We ran r2SCAN+rVV10 on non-crystalline Hf$_{0.78}$Sc$_{0.22}$O$_{1.89}$ (remark: a learned potential made the glass) and found that its vibrational entropy at 300 K is 2.38 k_B per atom and its vibrational zero-point energy is 67.9 meV atom⁻¹.
When AgAu$_{6}$ (#123) is calculated with r2SCAN, the ΔE$_{hull}$ is 56 meV atom⁻¹, the cohesive energy of the solid is 3.32 eV atom⁻¹, the D(E$_{F}$) is 0.21 per eV per atom, the bare electronic specific heat coefficient γ is 3.50 mJ/(mol K²), the density ρ is 16.27 g/cc and the energy of formation including the spin-orbit interaction is 0.024 eV atom⁻¹.
We ran r2SCAN on Hf$_{6}$NiGa$_{2}$ (#189) and found that its ΔE$_{hull}$ is 0.0 meV atom⁻¹, its cohesive energy of the solid is 5.81 eV atom⁻¹, its D(E$_{F}$) is 0.86 per eV per atom, its bare electronic specific heat coefficient γ is 18.27 mJ/(mol K²), its density ρ is 12.21 g/cc and its energy of formation including the spin-orbit interaction is -0.429 eV atom⁻¹.
We ran r2SCAN on Sc$_{3}$Hf$_{3}$TiN$_{8}$ (#166) and found that its ΔE$_{hull}$ is 47 meV atom⁻¹, its cohesive energy of the solid is 6.92 eV atom⁻¹, its D(E$_{F}$) is 0.11 per eV per atom, its bare electronic specific heat coefficient γ is 4.1 mJ/(mol K²), its density ρ is 7.77 g/cc and its energy of formation including the spin-orbit interaction is -1.971 eV atom⁻¹.
When Ca2PdPtGe4 (Amm2) is calculated with r2SCAN, the ΔE$_{hull}$ is 65 meV atom⁻¹, the cohesive energy of the solid is 4.35 eV atom⁻¹, the D(E$_{F}$) is 0.29 per eV per atom, the bare electronic specific heat coefficient γ is 5.52 mJ/(mol K²), the density ρ is 7.23 g/cc and the energy of formation including the spin-orbit interaction is -0.661 eV atom⁻¹.
When MnGe$_{53}$ (#216) (element: Mn) is calculated with a learned potential, harmonic, at constant volume, on a structure that the potential relaxed and DFT didn't, the harmonic heat capacity at 298 K by a learned potential is 1237 J/(mol K).
When Zr$_{3}$AgO (#63) is calculated with r2SCAN, the ΔE$_{hull}$ is 48 meV atom⁻¹, the cohesive energy of the solid is 5.75 eV atom⁻¹, the D(E$_{F}$) is 0.57 per eV per atom, the bare electronic specific heat coefficient γ is 6.70 mJ/(mol K²) and the density ρ is 7.50 g/cc.
When CoFe (#12) (+1.5% biaxial strain in the (001) plane) is calculated with PBEsol+DMFT, the γ is 16.368 mJ/(mol K²).
We ran PBEsol+DMFT on Fe$_{6}$AlGa$_{2}$B$_{6}$ (#12) and found that its γ is 82.17 mJ/(mol K²).
When Ca$_{2}$Ag$_{2}$Zn$_{15}$ (#166) is calculated with r2SCAN, the ΔE$_{hull}$ is 8 meV atom⁻¹, the cohesive energy of the solid is 1.89 eV atom⁻¹, the D(E$_{F}$) is 0.30 per eV per atom, the bare electronic specific heat coefficient γ is 13.7 mJ/(mol K²) and the density ρ is 6.92 g/cc.
We ran r2SCAN on Sc$_{2}$HfC$_{2}$ (#166) and found that its ΔE$_{hull}$ is 7 meV atom⁻¹, its cohesive energy of the solid is 6.70 eV atom⁻¹, its D(E$_{F}$) is 0.41 per eV per atom, its bare electronic specific heat coefficient γ is 4.80 mJ/(mol K²), its density ρ is 6.11 g/cc and its energy of formation including the spin-orbit interaction is -0.774 eV atom⁻¹.
We ran r2SCAN on ScAl$_{5}$ (#65) and found that its ΔE$_{hull}$ is 65 meV atom⁻¹, its cohesive energy of the solid is 3.92 eV atom⁻¹, its D(E$_{F}$) is 0.33 per eV per atom, its bare electronic specific heat coefficient γ is 4.74 mJ/(mol K²) and its density ρ is 2.96 g/cc.